Calculated properties

Cmcm ZrSi2(001) on Pm-3m Ba3SnO(110) / r2SCAN+rVV10 / work of separation: 1.12 J/m² / shortest distance across: 2.66 Å / contact potential: 2.76 eV
cubic YH$_2$ (111) with a hexagonal Mg (0001) overlayer / r2SCAN+rVV10 / work of separation: 1.03 J/m² / shortest distance across: 2.15 Å / contact potential: 0.970 eV
cubic ZnTe (110) with a tetragonal Cu$_2$CdSnTe$_4$ (001) overlayer, fit 2 / r2SCAN+rVV10 / work of separation: 0.242 J/m² / shortest distance across: 2.71 Å / interface dipole: 0.553 eV
hexagonal CdBr$_2$ (0001) [4H polytype] with a monoclinic Al$_2$O$_3$ (100) overlayer / r2SCAN+rVV10 / work of separation: 0.24 J/m² / shortest distance across: 3.22 Å / interface dipole: 0.02 eV
tetragonal HgCdTe$_2$ (112) [zincblende (110)] with a cubic CaF$_2$ (110) overlayer, fit 2 / r2SCAN+rVV10 / work of separation: 0.228 J/m² / shortest distance across: 2.17 Å / interface dipole: -1.82 eV
Aem2 Ta3S2(010) on P6/mmm YSi2(10-11) / r2SCAN+rVV10 / work of separation: 0.564 J/m² / shortest distance across: 2.26 Å / contact potential: 0.850 eV
tetragonal SnO$_2$ (110) with a tetragonal TeO$_2$ (101) overlayer / r2SCAN+rVV10 / work of separation: 0.848 J/m² / shortest distance across: 2.03 Å / interface dipole: -0.962 eV
tetragonal Nb$_3$Si (100) with a tetragonal WSi$_2$ (001) overlayer / r2SCAN+rVV10 / work of separation: 4.11 J/m² / shortest distance across: 2.36 Å / contact potential: 0.94 eV
Al(001) on Al2O3(11−20) (corundum structure) / r2SCAN+rVV10 (remark: this method failed a lab check: a work of adhesion's change between two substrates) / work of separation: 1.40 J/m² / work of adhesion (at most twice the metal's surface energy): 1.40 J/m² / contact angle: 80.1 degrees; vs experiment: Al on Al2O3: work of adhesion = 0.95 J/m² (liquid metal, sessile drop)
tetragonal SnO$_2$ (101) with a tetragonal BaWO$_4$ (101) overlayer / r2SCAN+rVV10 / work of separation: 1.02 J/m² / shortest distance across: 2.08 Å / interface dipole: -2.17 eV
cubic SiGe (110) with a rhombohedral Ti$_5$Al$_2$C$_3$ (0001) overlayer / r2SCAN+rVV10 (remark: this method failed a lab check: work of separation) / work of separation: 3.87 J/m²
hexagonal Hf$_5$Al$_3$N (10$\bar{1}$0) with a cubic ScPt$_3$ (110) overlayer / r2SCAN+rVV10 / work of separation: 4.92 J/m² / shortest distance across: 2.43 Å / contact potential: 0.11 eV
tetragonal CdGeAs$_2$ (100) with a cubic YMg (100) overlayer / r2SCAN+rVV10 (remark: this method failed a lab check: work of separation) / work of separation: 3.11 J/m²
rhombohedral Ba$_3$V$_2$O$_8$ (01$\bar{1}$2) with a cubic CdTe (110) overlayer / r2SCAN+rVV10 / work of separation: 0.431 J/m² / shortest distance across: 2.21 Å / interface dipole: 0.890 eV
Zr (0001) coating on SrHfO$_3$ (001) / r2SCAN+rVV10 (remark: this method failed a lab check: a work of adhesion's change between two substrates) / work of separation: 2.11 J/m² / work of adhesion (at most twice the metal's surface energy): 2.11 J/m² / contact angle: 85 degrees
tetragonal MgF$_2$ (100) with a cubic DyH$_2$ (111) overlayer / r2SCAN+rVV10 (remark: this method failed a lab check: work of separation) / work of separation: 0.78 J/m²
rhombohedral MgPSe$_3$ (0001) with a hexagonal K$_3$As (0001) overlayer / r2SCAN+rVV10 / work of separation: 0.458 J/m² / shortest distance across: 3.24 Å / interface dipole: -2.65 eV
I4/mcm W5Si3(101) on Cmcm MgTi2O5(001) / r2SCAN+rVV10 (remark: this method failed a lab check: work of separation) / work of separation: 1.97 J/m²
Im-3m Mo(110) on I41/amd HfSiO4(101), fit 2 / r2SCAN+rVV10 (remark: this method failed a lab check: work of separation) / work of separation: 2.10 J/m²
tetragonal NbPd$_3$ (112) with an orthorhombic Hf$_3$AlN (001) overlayer / r2SCAN+rVV10 / work of separation: 3.91 J/m² / shortest distance across: 2.40 Å / contact potential: -0.89 eV
tetragonal SrMoO$_4$ (112) with a cubic BN (110) overlayer / r2SCAN+rVV10 / work of separation: 0.88 J/m² / shortest distance across: 1.48 Å / interface dipole: 1.50 eV
cubic BAs (110) with a tetragonal FePd (100) overlayer / r2SCAN+rVV10 (remark: this method failed a lab check: work of separation) / work of separation: 2.15 J/m²
hexagonal Ta$_2$AlC (0001) with a monoclinic Nb$_6$C$_5$ (11$\bar{1}$) overlayer / r2SCAN+rVV10 / work of separation: 4.29 J/m² / shortest distance across: 2.14 Å / contact potential: -0.68 eV
R-3m RbPrSe2(0001) on Pnma SrCaSn(001) / r2SCAN+rVV10 / work of separation: 0.58 J/m² / shortest distance across: 3.08 Å / interface dipole: -3.06 eV
trigonal CaMg$_2$Bi$_2$ (0001) with a tetragonal MnGa (110) overlayer / r2SCAN+rVV10 (remark: this method failed a lab check: work of separation) / work of separation: 1.12 J/m²
hexagonal AlN (11$\bar{2}$0) with a tetragonal MoO$_2$ (100) overlayer / r2SCAN+rVV10 (remark: this method failed a lab check: work of separation) / work of separation: 1.97 J/m²
P6/mmm NbAu2(10-10) on Fm-3m ZrO2(111) / r2SCAN+rVV10 (remark: this method failed a lab check: work of separation) / work of separation: 1.98 J/m²
orthorhombic K$_2$SO$_4$ (100) with a hexagonal InGaO$_3$ (0001) overlayer / r2SCAN+rVV10 / work of separation: 0.581 J/m² / shortest distance across: 1.95 Å / interface dipole: 1.55 eV
tetragonal ZrSiO$_4$ (110) with a tetragonal TeO$_2$ (101) overlayer / r2SCAN+rVV10 / work of separation: 0.78 J/m² / shortest distance across: 2.09 Å / interface dipole: -0.79 eV
cubic TaN (100) with a hexagonal TiB$_2$ (10$\bar{1}$2) overlayer / r2SCAN+rVV10 / work of separation: 4.42 J/m² / shortest distance across: 2.10 Å / contact potential: 0.359 eV
F-43m ZnSe(110) on P-4m2 AlInAs2(112) [zincblende (110)], fit 2 / r2SCAN+rVV10 / work of separation: 1.33 J/m² / shortest distance across: 2.41 Å / interface dipole: 0.02 eV
rhombohedral LaAlO$_3$ (11$\bar{2}$0) with a rhombohedral GeTe (11$\bar{2}$0) overlayer / r2SCAN+rVV10 / work of separation: 0.620 J/m² / shortest distance across: 1.97 Å / interface dipole: 0.687 eV